DFT results

According to DD-RSH-CAM, substitutional Al on the Ge site in Sn3GeO8 (Immm) (remark: further charges may be stable) has a zero-phonon line (ZPL) for electron capture at q = 0 of 2.38 eV, a Franck-Condon shift d_FC for capture of an electron by a center of charge 0 of 1.47 eV, an average phonon energy ⟨ħω⟩ for electron trapping at a defect of charge 0 of 54 meV, a lower limit of the Huang-Rhys parameter for electron capture at q = 0 of 27.5, a classical nonradiative multiphonon (NMP) barrier for electron capture in charge state 0 of 0.14 eV and a peak photon energy emitted if electron capture by the 0 charge state is radiative of 0.91 eV.
At the r²SCAN level, Sc4IrAg3 (R-3m) shows a formation energy per atom of -0.50 eV/atom.
At the r²SCAN level, AgTi5Sb3 (P63/mcm) shows a g(E_F) of 0.58 per eV per atom.
According to HSE06, Ge vacancy in Ba2GaGeN (P21/m) (remark: further charges may be stable) has a transition level ε(+/2+) measured from the VBM of 0.34 eV, a transition level ε(+/2+) measured down from the CBM of 0.04 eV, a transition level ε(0/+) measured from the VBM of 0.38 eV and a transition level ε(0/+) measured down from the CBM of 0.00 eV.
At the r2SCAN+rVV10 level, the Pd (100) [Fm-3m]/AlInN2 (010) [Pmc21] [wurtzite (10-10)] interface (remark: this method failed a lab check: work of separation) shows a work of interfacial separation of 2.99 J m⁻².
At the r2SCAN+rVV10 level, Li2Pb2NpO6 (P-3) shows a Pb 6s orbital occupancy per atom of 1.7, an occupied Pb 6s band center relative to the valence band maximum of -6.08 eV, a Pb 6p orbital occupancy per atom of 1.1, an occupied Pb 6p band center relative to the valence band maximum of -2.86 eV, a Np 6d orbital occupancy per atom of 1.7 and an occupied Np 6d band center relative to the valence band maximum of -3.61 eV.
According to r2SCAN with HSE06 band edges, an O vacancy defect in In8Ba8O19 (Cm) (on the 4b lattice site at 0.22, 0.11, 0.26) (remark: further charges may be stable; Its formation energy is below zero at every Fermi level, so either the crystal takes up this defect in bulk, or a competing phase that would limit it isn't listed) has a transition level ε(+/2+) measured from the VBM of 0.30 eV, a transition level ε(+/2+) measured down from the CBM of 2.21 eV, a transition level ε(0/+) measured from the VBM of 0.91 eV, a transition level ε(0/+) measured down from the CBM of 1.60 eV, a transition level ε(2-/0) measured from the VBM of 2.31 eV and a transition level ε(2-/0) measured down from the CBM of 0.20 eV.
According to PBEsol, Al3Zr5 (I4/mcm) has a bulk modulus B of 108 GPa.
At the r²SCAN level, GaInBaF6 (P3m1) shows a vibrational Helmholtz energy A_vib at 50 K of 40 meV per atom, a vibrational Helmholtz energy A_vib at 100 K of 36 meV per atom, a vibrational Helmholtz energy A_vib at 200 K of 17 meV per atom, a vibrational Helmholtz energy A_vib at 298 K of -11 meV per atom, a vibrational Helmholtz energy A_vib at 600 K of -138 meV per atom and a vibrational Helmholtz energy A_vib at 1000 K of -365 meV per atom.
At the HSE06 level, RhZrAs (F-43m) shows an optical dielectric constant of 14.4, a refractive index (RI) of 3.79, a linear birefringence of 0.000, a reflectance R (hν < E_g) of 0.339 and an electronic polarizability α_e of 10.9 Å³ per formula unit.
According to r²SCAN, ZnBeGe2N4 (I-4) has a ρ_calc of 5.56 g/cm^3, an energy relative to competing phases of 37 meV per atom and an energy of cohesion of 4.51 eV/atom.
According to PBEsol, Au4BrCl3 (Amm2) (remark: doubtful) has a m_h* (harmonic average over directions) of 0.315 m0.
According to r²SCAN, InFeV6 (Pm-3) has an ω_p of 2.71 eV, a r.m.s. Fermi speed of 2.57 ×10⁵ m/s, a ρλ of 19.0 ×10⁻¹⁶ Ω m² and a degree of spin polarization of the current of -38 %.
According to LDA, ScSr2O3H (I4mm) has a V/N of 14.3 A^3/atom.
At the r2SCAN+rVV10 level, Ag5Cl8 (C2/m) shows a formation energy per atom of -0.60 eV/atom.
According to optB86b-vdW, V3NbTa (Cm) (at p = 9 GPa) has an electronic DOS in a window of about ±0.2 eV centered on the Fermi energy of 1.475 states/eV per atom.
According to MACE-MPA-0 (machine-learned potential), a neutral Ag vacancy in AgCu9 (Cmmm) (50-atom cell, Cu-rich) has an E_form of 1.23 eV.
According to MACE-MPA-0 (machine-learned potential), V2MoAu (P4/nmm) has a minimum optical phonon frequency ω_min at the Γ point (imaginary modes negative) of 55.72 cm⁻¹.
At the r2SCAN+rVV10 level, PrH2Br (R-3m) (remark: 4f levels left out) shows an energy above the convex hull of 0.0 meV per atom and a ρ_calc of 5.19 g/cm^3.
According to r²SCAN, SnZnK2O3 (P213) has a V/N of 21.0 A^3/atom.
According to r²SCAN, AgMgCa (P-62m) has a width of the energy range where the principal components of Re ε differ in sign of 0.00 eV and an absorptive part ε_2 of the interband dielectric function averaged from 800 to 2500 nm of 33.
At the r2SCAN+rVV10 level, NbInBiTe5 (P21/m) shows a formation energy per atom of -0.38 eV/atom.
According to r2SCAN+rVV10, Ge3Cl5F (Cm) has an electron band mass of 0.83 m0.
At the PET-OMat-S (machine-learned potential) level, CrBaSe3 (Pm-3m) (remark: not the ground state) shows a V/N of 25.4 A^3/atom.
At the r2SCAN+U level, BaSrCu4V4O16 (I-42d) shows a theoretical direct band gap of 2.13 eV.
At the r²SCAN level, substitutional Li on the Cu site in beta-CuCNS (P63mc) (on 1 of 8 sublattice sites) shows a lattice parameter a of 3.815 angstrom, a c of 10.93 angstrom, an avg. dopant–NN distance of 1.903 angstrom and a per-atom volume change ΔV/V_0 of 1.637 %.
According to r²SCAN, tungsten hemiboride (W2B) (I4/mcm) has a shear modulus G of 168.4 GPa and an elastic modulus of 435 GPa.
At the r²SCAN level, AgZn3C4O12 (C2) shows a shear modulus G of 42.3 GPa, an elastic modulus of 113 GPa, a Poisson's ratio σ of 0.34, a ρ_calc of 4.45 g/cm^3, a bulk modulus B of 111 GPa and a universal anisotropy index A^U of 0.89.
At the r²SCAN level, a (010)-oriented surface of bismuth scandium oxide (BiScO3) (C2/m) (BiScO3-terminated, with BiScO3 beneath, from the bulk band edges) shows a surface ionisation energy of 5.00 eV.
At the r2SCAN+rVV10 level, NiBi3 (Pnma) (remark: without LO-TO splitting) shows an ω_max(Γ) of 204 cm⁻¹.
At the GAM level, In6N5As (P31m) shows a V/N of 18.4 A^3/atom.
According to LDA, AlCu2AgS4 (I-42m) (remark: doubtful: it includes the strain energy of another functional's geometry) has a formation energy per atom of -0.57 eV/atom.